Experimental results

NiSi2 (CaF2 type, Fm-3m, 12 atoms per cell) was studied experimentally, and its unit cell volume equals 156.9 Å³.